CdGa₂GeN₄ [I-42m] by r2SCAN -> net magnetic moment 0.00 μB/atom